SrCo4Al8 (space group I4/mmm) by DFT-r2SCAN -> single-crystal elastic constant C11 258 GPa, single-crystal elastic constant C12 36.4 GPa, single-crystal elastic constant C13 48.3 GPa, single-crystal elastic constant C33 256 GPa, single-crystal elastic constant C44 72.1 GPa, single-crystal elastic constant C66 73.3 GPa
TiNi6Zn (space group P4/mmm) by DFT-r2SCAN -> J_s 0.17 T, P(E_F) -77 %
marcasite lithium superoxide (space group Pnnm) by DFT-r2SCAN -> min ω_opt(Γ) 158 1/cm
antifluorite sodium selenide, vacancy on the selenium sublattice (V_Se) by r2SCAN+rVV10 with HSE06 band edges (remark: further charges may be stable) -> emission bandwidth at 300 K for electron capture by a center of charge +2 0.45 eV
Rb2AgPbF6 (space group Fm-3m) by DFT-r2SCAN -> partial DOS of Ag 4d states at E_F per eV and Ag atom 0.46, partial DOS of Pb 6s states at E_F per eV and Pb atom 0.32, partial DOS of Pb 6p states at E_F per eV and Pb atom 0.014, partial DOS of F 2p states at E_F per eV and F atom 0.11
LT-TiPtGe, biaxially strained by -1.5% in the (110) plane by N12-SX -> calculated direct gap E_g,dir 2.574 eV
PrNb3O9 (space group P2_1/c) by DFT-r2SCAN -> praseodymium 5d occupation number per atom 1.1, occupied Pr 5d band center relative to the valence band maximum -2.47 eV, niobium 4d occupation number per atom 2.5, occupied Nb 4d band center relative to the valence band maximum -3.26 eV, oxygen 2p occupation number per atom 4.8, occupied O 2p band center relative to the valence band maximum -1.89 eV
Cs2SeBr2F4 (space group I4/mmm) by r2SCAN+rVV10 -> zz component of the Br electric-field-gradient tensor in its principal axis system 42.1 ×10²¹ V/m², (V_xx − V_yy)/V_zz at the Br site 0.00, abs(C_Q) for Br 314 MHz, highest Br NQR frequency 157 MHz, zz component of the F electric-field-gradient tensor in its principal axis system 13.1 ×10²¹ V/m², (V_xx − V_yy)/V_zz at the F site 0.10